## B2 iron monoaluminide (110), 4.1 Å thick film
GGA-PBEsol results
magnetic moment: 1.11 μB/atom

## Cr2Se2Te, two-dimensional crystal, 180°-twisted bilayer, Te-on-Se stacking
LDA+U results
magnetic moment: 1.25 μB/atom

## calcium palladium phosphide (CaPd5P) in #123
r²SCAN results
magnetic moment: 0.00 μB/atom

## lithium iron fluoride (LiFe2F7) in #15
PBE+U results
magnetic moment: 0.00 μB/atom

## SiNHCl7 in #1
r2SCAN+D4 results
magnetic moment: 0.00 μB/atom

## CoAl in Pm-3m, on the lattice of IrAl
LAK results
magnetic moment: 0.35 μB/atom

## Ca2NF (calcium nitride fluoride) in #141
r²SCAN results
magnetic moment: 0.00 μB/atom

## Ta4VGe3B in #63
GGA-PBE results
magnetic moment: 0.00 μB/atom

## IO3 (diiodine hexaoxide) in #12
r2SCAN+D3 results
magnetic moment: 0.00 μB/atom

## cubic K2Sn2O3
r²SCAN results
magnetic moment: 0.00 μB/atom

## Sr(OCN)2 in #43
r²SCAN results
magnetic moment: 0.00 μB/atom

## intermetallic ScCu4Be in #187
r²SCAN results
magnetic moment: 0.00 μB/atom